According to DFT-LDA, hexagonal Sc₃NiGa₃Ge₂ (P6̄2m, #189) has a unit-cell volume of 143.0 Å³ and a number of formula units Z of 1.